DFT results

- SrIF (P63/mmc): r2SCAN volume of the conventional unit cell (Z = 2) 157.6 Å³
- Ta3NbSi4 (Pmmm): PET-OMat-S (machine-learned potential) volume of the conventional unit cell 137.3 Å³, number of formula units Z 1